PET-MAD-S 1.6 (machine-learned potential) gives triclinic Cu₂InBTe₃Se (P1) a unit cell volume (Z = 1) of 195.5 Å³. HSE06 gives orthorhombic ZrSnO₃ (Pbam) a unit cell volume (Z = 8) of 572.4 Å³ and a volume per atom of 14.31 Å³.